Simulation summary

Te vacancy in CdZn4Te4S (space group Imm2) (site 4d at 0 0.1 0.3, in the growth that favours it most) was studied in r²SCAN+rVV10 with HSE06 band edges, where its formation energy E_f of the defect with charge +2 for a Fermi level at the top of the valence band equals 0.67 eV, its formation energy E_f of the defect with charge +1 for a Fermi level at the top of the valence band equals 1.72 eV, its formation energy E_f of the defect with charge 0 for a Fermi level at the top of the valence band equals 2.07 eV, its formation energy E_f of the defect with charge -1 for a Fermi level at the top of the valence band equals 3.81 eV, its formation energy E_f of the defect with charge -2 for a Fermi level at the top of the valence band equals 5.11 eV and its formation energy E_f of the defect with charge -3 for a Fermi level at the top of the valence band equals 7.91 eV.
In on the vanadium site in wolframite-type indium vanadate (space group P2/c, No. 13) (in the growth environment that most promotes this defect) was studied in r²SCAN with HSE06 band edges (remark: further charges may be stable), where its formation energy E_f of the defect with charge -1 for a Fermi level at the top of the valence band equals 5.16 eV and its formation energy E_f of the defect with charge -2 for a Fermi level at the top of the valence band equals 6.13 eV.
Within r²SCAN with HSE06 band edges, a missing Ru atom in Ta2RuPtSn2 (space group I-42d, No. 122) (in the growth environment that most promotes this defect) (remark: further charges may be stable) is found to have a formation energy E_f of the defect with charge +2 for a Fermi level at the top of the valence band of 1.38 eV, a formation energy E_f of the defect with charge +1 for a Fermi level at the top of the valence band of 2.52 eV and a formation energy E_f of the defect with charge 0 for a Fermi level at the top of the valence band of 3.77 eV.
Within r²SCAN with HSE06 band edges, As vacancy in Na3AsS3 (space group P213) (in the growth that favours it most) (remark: further charges may be stable) is found to have a formation energy E_f of the defect with charge +1 for a Fermi level at the top of the valence band of -0.33 eV, a formation energy E_f of the defect with charge 0 for a Fermi level at the top of the valence band of 1.54 eV, a formation energy E_f of the defect with charge -1 for a Fermi level at the top of the valence band of 2.95 eV, a formation energy E_f of the defect with charge -2 for a Fermi level at the top of the valence band of 4.64 eV and a formation energy E_f of the defect with charge -3 for a Fermi level at the top of the valence band of 7.18 eV.
An O self-interstitial in Hf2ON2 (space group I4/mmm, No. 139) (in the growth environment that most promotes this defect) was studied in r²SCAN with HSE06 band edges (remark: further charges may be stable), where its formation energy E_f of the defect with charge -1 for a Fermi level at the top of the valence band equals 5.65 eV and its formation energy E_f of the defect with charge -2 for a Fermi level at the top of the valence band equals 7.21 eV.
In on Sn's site in Ga4SnO7 (space group Pmn21) (in the growth that favours it most) was studied in r²SCAN with HSE06 band edges, where its formation energy E_f of the defect with charge +1 for a Fermi level at the top of the valence band equals -0.03 eV, its formation energy E_f of the defect with charge 0 for a Fermi level at the top of the valence band equals 1.19 eV and its formation energy E_f of the defect with charge -1 for a Fermi level at the top of the valence band equals 3.35 eV.
Within r²SCAN+rVV10 with HSE06 band edges, Re replacing W in ordered W0.5Mo0.5Se2 (space group Cmm2, No. 35) (in the growth environment that most promotes this defect) is found to have a formation energy E_f of the defect with charge +1 for a Fermi level at the top of the valence band of -0.12 eV, a formation energy E_f of the defect with charge 0 for a Fermi level at the top of the valence band of 0.89 eV and a formation energy E_f of the defect with charge -1 for a Fermi level at the top of the valence band of 2.22 eV.
S on F's site in CH10AlFN2O6P2 (space group Cmcm) (in equilibrium with the phases into which the crystal would decompose) was studied in r²SCAN+rVV10 with HSE06 band edges, where its formation energy E_f of the defect with charge +1 for a Fermi level at the top of the valence band equals 1.22 eV, its formation energy E_f of the defect with charge 0 for a Fermi level at the top of the valence band equals 3.25 eV and its formation energy E_f of the defect with charge -1 for a Fermi level at the top of the valence band equals 6.90 eV.
Within r²SCAN+rVV10 with HSE06 band edges, Al replacing Mg in ordered Mg0.25Hg0.75Te (space group P-43m, No. 215) (in the growth environment that most promotes this defect) is found to have a formation energy E_f of the defect with charge +1 for a Fermi level at the top of the valence band of -0.59 eV and a formation energy E_f of the defect with charge 0 for a Fermi level at the top of the valence band of 0.17 eV.
An Ar interstitial defect in HfO2 (hafnium oxide) (space group Pca21, No. 29) (in the growth environment that most promotes this defect) was studied in r²SCAN with HSE06 band edges, where its formation energy E_f of the defect with charge -2 for a Fermi level at the top of the valence band equals 17.20 eV.
Within r²SCAN+rVV10 with HSE06 band edges, Ba replacing Rb in RbYS2 (space group R-3m, No. 166) (in the growth environment that most promotes this defect) is found to have a formation energy E_f of the defect with charge +1 for a Fermi level at the top of the valence band of -2.55 eV and a formation energy E_f of the defect with charge 0 for a Fermi level at the top of the valence band of 0.64 eV.
Sc on Ca's site in Ca2ScSbO6 (space group P21/c) (in the growth that favours it most) was studied in r²SCAN with HSE06 band edges (remark: further charges may be stable), where its formation energy E_f of the defect with charge +1 for a Fermi level at the top of the valence band equals -2.46 eV and its formation energy E_f of the defect with charge -1 for a Fermi level at the top of the valence band equals 7.05 eV.
Within r²SCAN with HSE06 band edges, C replacing O in lithium niobite (LiNbO2) (in the growth environment that most promotes this defect) is found to have a formation energy E_f of the defect with charge -2 for a Fermi level at the top of the valence band of 4.15 eV.
Within r²SCAN+rVV10 with HSE06 band edges, Mg on In's site in wurtzite InSb (space group P63mc) (in the growth that favours it most) is found to have a formation energy E_f of the defect with charge 0 for a Fermi level at the top of the valence band of 0.49 eV and a formation energy E_f of the defect with charge -1 for a Fermi level at the top of the valence band of 0.52 eV.
Within r²SCAN+rVV10 with HSE06 band edges, a missing Cu atom in AgCuCdGeSe4 (space group I-4, No. 82) (in the growth environment that most promotes this defect) is found to have a formation energy E_f of the defect with charge 0 for a Fermi level at the top of the valence band of 0.62 eV and a formation energy E_f of the defect with charge -1 for a Fermi level at the top of the valence band of 0.67 eV.
Within r²SCAN with HSE06 band edges, S replacing Se in PtSnSe (space group Pca21, No. 29) (in the growth environment that most promotes this defect) is found to have a formation energy E_f of the defect with charge 0 for a Fermi level at the top of the valence band of 0.14 eV.
A Be self-interstitial in RbZnBe3F9 (space group P-6c2, No. 188) (in the growth environment that most promotes this defect) was studied in r²SCAN with HSE06 band edges (remark: further charges may be stable), where its formation energy E_f of the defect with charge +2 for a Fermi level at the top of the valence band equals -7.13 eV, its formation energy E_f of the defect with charge +1 for a Fermi level at the top of the valence band equals -1.48 eV and its formation energy E_f of the defect with charge 0 for a Fermi level at the top of the valence band equals 7.13 eV.
Mg on Ga's site in ZnGaON (space group Pca21) (in equilibrium with the phases into which the crystal would decompose) was studied in r²SCAN with HSE06 band edges (remark: further charges may be stable), where its formation energy E_f of the defect with charge 0 for a Fermi level at the top of the valence band equals 3.33 eV and its formation energy E_f of the defect with charge -1 for a Fermi level at the top of the valence band equals 4.14 eV.
A H interstitial defect in Cu2InGaTe2Se2 (space group C2, No. 5) (in the growth environment that most promotes this defect) was studied in r²SCAN+rVV10 with HSE06 band edges, where its formation energy E_f of the defect with charge +1 for a Fermi level at the top of the valence band equals 1.26 eV and its formation energy E_f of the defect with charge -1 for a Fermi level at the top of the valence band equals 2.47 eV.
Within r²SCAN with HSE06 band edges, a H interstitial defect in Ca(SCN)2 (calcium thiocyanate) (space group C2/c, No. 15) (in the growth environment that most promotes this defect) is found to have a formation energy E_f of the defect with charge +1 for a Fermi level at the top of the valence band of -0.07 eV, a formation energy E_f of the defect with charge 0 for a Fermi level at the top of the valence band of 1.81 eV and a formation energy E_f of the defect with charge -1 for a Fermi level at the top of the valence band of 4.26 eV.
A missing Hg atom in ordered Hg0.5Zn0.5Se (space group I-42d, No. 122) (in the growth environment that most promotes this defect) was studied in r²SCAN+rVV10 with HSE06 band edges, where its formation energy E_f of the defect with charge +2 for a Fermi level at the top of the valence band equals 1.53 eV, its formation energy E_f of the defect with charge +1 for a Fermi level at the top of the valence band equals 2.46 eV, its formation energy E_f of the defect with charge 0 for a Fermi level at the top of the valence band equals 1.77 eV, its formation energy E_f of the defect with charge -1 for a Fermi level at the top of the valence band equals 2.04 eV and its formation energy E_f of the defect with charge -2 for a Fermi level at the top of the valence band equals 2.38 eV.
Within r²SCAN+rVV10 with HSE06 band edges, La on the Sr site in SrLaAsSe (space group R3m, No. 160) (in the growth environment that most promotes this defect) is found to have a formation energy E_f of the defect with charge +1 for a Fermi level at the top of the valence band of -1.27 eV and a formation energy E_f of the defect with charge 0 for a Fermi level at the top of the valence band of 0.08 eV.
Na on the K site in KNaTe (space group Pnma, No. 62) (in the growth environment that most promotes this defect) was studied in r²SCAN+rVV10 with HSE06 band edges, where its formation energy E_f of the defect with charge +1 for a Fermi level at the top of the valence band equals -0.05 eV and its formation energy E_f of the defect with charge 0 for a Fermi level at the top of the valence band equals 0.12 eV.
A missing Te atom in Mg2ZnTe3 (space group Cc, No. 9) (at (0.38, 0.08, 0.14) on Wyckoff site 4a, growth optimized to form this defect) was studied in r²SCAN+rVV10 with HSE06 band edges, where its formation energy E_f of the defect with charge +2 for a Fermi level at the top of the valence band equals -0.04 eV, its formation energy E_f of the defect with charge +1 for a Fermi level at the top of the valence band equals 1.52 eV, its formation energy E_f of the defect with charge 0 for a Fermi level at the top of the valence band equals 2.69 eV, its formation energy E_f of the defect with charge -1 for a Fermi level at the top of the valence band equals 5.07 eV, its formation energy E_f of the defect with charge -2 for a Fermi level at the top of the valence band equals 7.17 eV and its formation energy E_f of the defect with charge -3 for a Fermi level at the top of the valence band equals 10.64 eV.
Within r²SCAN with HSE06 band edges, a missing Ti atom in Bi6Ti3TeO18 (space group P1, No. 1) (at (0.36, 0.04, 0.78) on Wyckoff site 1a, growth optimized to form this defect) is found to have a formation energy E_f of the defect with charge +1 for a Fermi level at the top of the valence band of 3.67 eV, a formation energy E_f of the defect with charge 0 for a Fermi level at the top of the valence band of 4.54 eV, a formation energy E_f of the defect with charge -1 for a Fermi level at the top of the valence band of 5.97 eV, a formation energy E_f of the defect with charge -2 for a Fermi level at the top of the valence band of 7.45 eV, a formation energy E_f of the defect with charge -3 for a Fermi level at the top of the valence band of 9.04 eV and a formation energy E_f of the defect with charge -4 for a Fermi level at the top of the valence band of 10.44 eV.
Within r²SCAN+rVV10 with HSE06 band edges, F replacing Te in Cu2HgGeTe2Se2 (space group C2, No. 5) (in the growth environment that most promotes this defect) is found to have a formation energy E_f of the defect with charge +1 for a Fermi level at the top of the valence band of 1.07 eV, a formation energy E_f of the defect with charge 0 for a Fermi level at the top of the valence band of 1.49 eV and a formation energy E_f of the defect with charge -1 for a Fermi level at the top of the valence band of 2.28 eV.
Interstitial Ti in wurtzite AlN (space group P63mc) (in the growth that favours it most) was studied in r²SCAN with HSE06 band edges, where its formation energy E_f of the defect with charge +4 for a Fermi level at the top of the valence band equals -2.21 eV, its formation energy E_f of the defect with charge +1 for a Fermi level at the top of the valence band equals 5.14 eV, its formation energy E_f of the defect with charge 0 for a Fermi level at the top of the valence band equals 9.87 eV and its formation energy E_f of the defect with charge -1 for a Fermi level at the top of the valence band equals 15.60 eV.
Within r²SCAN+rVV10 with HSE06 band edges, Zn on the Te site in ordered Mg0.5Zn0.5Te (space group P-4m2, No. 115) (in the growth environment that most promotes this defect) is found to have a formation energy E_f of the defect with charge +2 for a Fermi level at the top of the valence band of 0.80 eV, a formation energy E_f of the defect with charge +1 for a Fermi level at the top of the valence band of 1.71 eV, a formation energy E_f of the defect with charge 0 for a Fermi level at the top of the valence band of 2.94 eV, a formation energy E_f of the defect with charge -1 for a Fermi level at the top of the valence band of 4.73 eV and a formation energy E_f of the defect with charge -2 for a Fermi level at the top of the valence band of 7.11 eV.
Within r²SCAN with HSE06 band edges, Sn on the Cd site in Cd2SnGeP4 (space group I-4, No. 82) (at (0, 0, 0) on Wyckoff site 2a, growth optimized to form this defect) (remark: further charges may be stable) is found to have a formation energy E_f of the defect with charge +2 for a Fermi level at the top of the valence band of -0.86 eV.
A missing Sn atom in zirconium nickel tin half-Heusler (in the growth environment that most promotes this defect) was studied in r²SCAN with HSE06 band edges (remark: further charges may be stable), where its formation energy E_f of the defect with charge +2 for a Fermi level at the top of the valence band equals 3.08 eV, its formation energy E_f of the defect with charge +1 for a Fermi level at the top of the valence band equals 3.23 eV and its formation energy E_f of the defect with charge 0 for a Fermi level at the top of the valence band equals 3.51 eV.
Sb replacing Sn in Ta2FePtSn2 (space group I-42d, No. 122) (in the growth environment that most promotes this defect) was studied in r²SCAN with HSE06 band edges (remark: further charges may be stable), where its formation energy E_f of the defect with charge +1 for a Fermi level at the top of the valence band equals -0.40 eV and its formation energy E_f of the defect with charge 0 for a Fermi level at the top of the valence band equals 1.00 eV.
Within r²SCAN with HSE06 band edges, interstitial Pt in Li2PtH6 (space group Fm-3m) (in equilibrium with the phases into which the crystal would decompose) (remark: further charges may be stable) is found to have a formation energy E_f of the defect with charge +4 for a Fermi level at the top of the valence band of -5.69 eV, a formation energy E_f of the defect with charge +3 for a Fermi level at the top of the valence band of -4.28 eV, a formation energy E_f of the defect with charge +2 for a Fermi level at the top of the valence band of -2.71 eV, a formation energy E_f of the defect with charge +1 for a Fermi level at the top of the valence band of -0.84 eV, a formation energy E_f of the defect with charge 0 for a Fermi level at the top of the valence band of 1.67 eV and a formation energy E_f of the defect with charge -1 for a Fermi level at the top of the valence band of 5.33 eV.